ScVSi2 [Pmn2_1, #31], (100) slab, film thickness 3.6 Å
functional: optB88-vdW
remark: doubtful: it includes the strain energy of another functional's geometry
surface energy σ: 1.78 J/m2

ScOF [Pca2_1, #29], (010) slab
functional: r²SCAN
surface energy σ: 0.88 J/m2